Simulation summary

Compound & Symmetry & Theory & Result \\
\hline
orthorhombic PbNi4Sc & Cmmm, no. 65 & HSE03 & unit-cell volume (Z = 2) 177.7 Å³ \\
Zr4InN2S & P-6m2 & SevenNet-0 (machine-learned potential) & unit-cell volume (8 atoms) 131.2 Å³ \\
tetragonal Ca5Sr3 & I4/mmm, no. 139 & r2SCAN+D3(BJ) & unit-cell volume (16 atoms) 749.7 Å³ \\
orthorhombic C8H13NO5S & Cmc21, no. 36 & r2SCAN+rVV10 & unit-cell volume 993.4 Å³; number of formula units Z 4 \\
hexagonal ReMoS2Se2 & P-6m2, no. 187 & r2SCAN+D3(BJ) & unit-cell volume (6 atoms) 112.2 Å³ \\
tetragonal Al4ZnSi & I41/amd, no. 141 & SevenNet-0 (machine-learned potential) & unit-cell volume 431.6 Å³; number of formula units Z 4; volume per atom 17.98 Å³ \\
orthorhombic Nb5Ge & Cmmm, no. 65 & r2SCAN & unit-cell volume (12 atoms) 209.7 Å³ \\
TiPb2O6 & P-31m & PBEsol & unit-cell volume 111.0 Å³; number of formula units Z 1; volume per atom 12.33 Å³ \\
monoclinic NaMn2O4H & P21/m, no. 11 & r2SCAN+U+rVV10 & unit-cell volume (Z = 2) 158.4 Å³; volume per atom 9.900 Å³ \\
rhombohedral Co3O7P & R3m, no. 160 & r2SCAN+U & unit-cell volume (hexagonal axes) 367.3 Å³; number of atoms in the cell 33 \\
NbIrPb & F-43m & HSE06 & unit-cell volume 245.0 Å³; number of formula units Z 4; volume per atom 20.41 Å³ \\
tetragonal Ti5Te4 & I4/m, no. 87 & PBE & unit-cell volume 388.0 Å³; number of atoms in the cell 18; volume per atom 21.55 Å³ \\